Simulation summary

Q: What does r²SCAN+rVV10 give for cubic Nd₄Bi₃ (space group I-43d, no. 220)?
A: The elastic constant C11 is 118 GPa, the elastic constant C12 is 28.9 GPa and the elastic constant C44 is 24.7 GPa.

Q: What does r²SCAN+rVV10 give for C7H13IO5 (space group C2)?
A: The average electron effective mass is 17.00 m0.

Task: estimate the HSE result for monoclinic Cu₂CdGeTe₂S₂ (space group C2, no. 5).
Answer: calculated Eg 1.04 eV

Task: estimate the r²SCAN+rVV10 with HSE06 band edges result for a bilayer with PtS₂ on top of WTe₂.
Answer: Ec(PtS₂) - Ec(WTe₂) -0.536 eV